[r2SCAN with HSE06 band edges] Be2PN3 in Cmc21, O on N's site, site 8b at 0.16 0.17 0.38, in the growth that favours it most (remark: further charges may be stable): formation energy (charge +1, Fermi level at VBM) = -1.95 eV, formation energy (charge 0, Fermi level at VBM) = 3.31 eV, formation energy (charge -1, Fermi level at VBM) = 7.90 eV
[r²SCAN] fergusonite PrNbO₄: bulk modulus = 110 GPa
[r²SCAN] KLu(SO₄)₂ in R-3: abs(C_Q) for Lu = 360 MHz, highest zero-field quadrupole resonance frequency of the Lu nuclei = 77.2 MHz, EFG V_zz (S) = -3.29 ×10²¹ V/m², η_Q(S) = 0.00, abs(C_Q) for S = 5.53 MHz, highest zero-field quadrupole resonance frequency of the S nuclei = 2.76 MHz
[r²SCAN] HfTaCAs in P6₃mc: Hf 5d electron count per atom (filled states) = 3.0, Ta 5d electron count per atom (filled states) = 3.9, occupied Ta 5d band center relative to the Fermi level = -3.66 eV, C 2p electron count per atom (filled states) = 3.3, occupied C 2p band center relative to the Fermi level = -4.33 eV, As 4s electron count per atom (filled states) = 1.5
[r2SCAN+rVV10] GaCoF₆ in R-3: largest local spin magnetic moment μ_spin = 3.215 μ_B
[r2SCAN+U and HSE06] Sr2TaVO6 in I4/m: maximum polar-mode LO frequency ω_LO = 779 1/cm
[r²SCAN] V5Ru6As in Immm (remark: metallic, and in good metals electrons carry most of the heat): Pugh ratio (K/G) = 2.33, longitudinal speed of sound = 6.44 km s⁻¹, v_t = 3.36 km s⁻¹, Debye-averaged speed of sound = 3.76 km s⁻¹, T_Debye = 471 K, minimal lattice thermal conductivity (k_min) = 1.3 W m-1 K-1
[GGA-PBEsol] Heusler Co2TiSn in Fm-3m: room-temperature resistivity = 36.0 μΩ·cm
[r2SCAN with spin–orbit coupling] Ga₂TeSe₄ in I4/m, mobile holes (h⁺): thermoelectric power at 600 K and a carrier density of 1e+18 cm⁻³ = 682 μV K⁻¹, thermoelectric power at 600 K and a carrier density of 1e+19 cm⁻³ = 484 μV K⁻¹, thermoelectric power at 600 K and a carrier density of 1e+20 cm⁻³ = 291 μV K⁻¹, thermoelectric power at 600 K and a carrier density of 1e+21 cm⁻³ = 136 μV K⁻¹
[r2SCAN+rVV10] LiPtH₂F₈ in P-1: magnetic moment per atom = 0.08 μB/atom
[r²SCAN] SrScCuTe3 in Cmcm: volume per atom = 28.1 Å3/atom
[r2SCAN with the gap of HSE06, with independent particles] LiCaMgSbTe in P3m1: max. principal RI (λ = 532 nm) = 3.22
[r²SCAN] Ba₂Zn₃In₄Ge in P-4m2: plasma frequency = 3.83 eV, r.m.s. Fermi speed = 6.42 ×10⁵ m/s, λ × ρ_0 = 23.5 ×10⁻¹⁶ Ω m², minimum plasma frequency = 2.24 eV, maximum plasma frequency = 4.41 eV, ρ_0λ along the best axis = 18.1 ×10⁻¹⁶ Ω m²
[r²SCAN] Zr₆ZnC₄ in Cmcm: DOS at E_F = 0.39 per eV per atom
[GGA-PBEsol] Mo₅Ag₃ in C2/m: D(E) averaged from about 0.2 eV below to about 0.2 eV above E_F = 0.838 states/eV per atom
[PBE0] orthoferrite SmFeO₃, on the r2SCAN+U structure (remark: 4f levels left out): calculated E_gap = 4.39 eV [measured: optical gap 2.06 eV]